Simulation summary

Within DFT-r2SCAN, the 119Sn Mössbauer parameters of La6Ir3Sn (P21/m, No. 11) is found to have an isomer shift (IS) at the Sn site relative to CaSnO3 or SnO2 of 1.97 mm/s, a tin quadrupole splitting Δ of -0.32 mm/s, a principal EFG component V_zz at the Sn site of 3.80 ×10²¹ V/m² and an asymmetry parameter of the electric field gradient at Sn of 0.38.
Ba3Ga4O6(AsO4)2 (P321, No. 150) was studied in DFT-r2SCAN, where its bulk modulus B_0 equals 91 GPa.
Ni3Ge (I4/mmm, No. 139) was studied in DFT-r2SCAN, where its density of states at the Fermi energy equals 0.54 per eV per atom.
Within DFT-r2SCAN, MgNb2S4 (Pnnm, No. 58) is found to have an elastic constant C44 of 47.6 GPa, an elastic constant C55 of 72.9 GPa and an elastic constant C66 of 54.0 GPa.
Within r²SCAN shifted to the HSE06 gap, Ca3NbN3 (Cmcm, No. 63) is found to have a calculated optical absorption onset relative to E_g of 0.00 eV, a direct absorption edge (α = 10 μm⁻¹) of 1.24 eV and a theoretical maximum power conversion efficiency of a 0.5 μm thick solar cell from direct absorption of 33.3 %.
Within r²SCAN+rVV10, C32H28N4NiO8 (P-1, No. 2) is found to have a ⟨V_Bader⟩(N) of 12.7 Å3, a ⟨V_Bader⟩(H) of 5.4 Å3, a ⟨V_Bader⟩(Ni) of 8.8 Å3, a ⟨V_Bader⟩(C) of 9.9 Å3 and a ⟨V_Bader⟩(O) of 16.4 Å3.
Within r²SCAN with HSE06 band edges, Y replacing Ce in zircon-type cerium(IV) orthosilicate (under the most favorable growth conditions for the defect) (remark: further charges may be stable) is found to have a formation energy with the Fermi level at midgap of 0.70 eV.
LiMnAs (P4/nmm, No. 129) was studied in PBEsol+DMFT (remark: not the ground state), where its highest long-lived on-site d-electron moment in the paramagnetic (PM) phase equals 3.030 Bohr magnetons and its largest equal-time local magnetic moment of any d shell equals 3.294 Bohr magnetons.
PbZnCd2Se2Te2 (Cm, No. 8) was studied in DFT-PBEsol, where its density equals 6.274 g/cm^3, its ⟨d_NN⟩ equals 2.628 Å, its lattice parameter along the a axis equals 15.82 Å, its unit-cell parameter b equals 4.290 Å, its c-axis length equals 7.446 Å and its interaxial angle β in the conventional cell equals 107.5 °.
CaLaCuAl7 (P4mm, No. 99) was studied in DFT-r2SCAN, where its elastic shear modulus equals 42.8 GPa, its Young's modulus equals 108 GPa, its ν equals 0.26, its density equals 3.57 g/cm^3, its bulk modulus (K) equals 73.2 GPa and its A_U equals 0.21.
Cs2Li2HfSe4 (C222) was studied in r²SCAN+rVV10, where its ⟨q_Bader⟩(Cs) equals 0.80 e, its ⟨q_Bader⟩(Li) equals 0.88 e, its ⟨q_Bader⟩(Hf) equals 1.89 e and its ⟨q_Bader⟩(Se) equals -1.31 e.
La4Ru2Au (Cc) was studied in DFT-r2SCAN, where its worst-axis ρ_0λ equals 48.0 ×10⁻¹⁶ Ω m².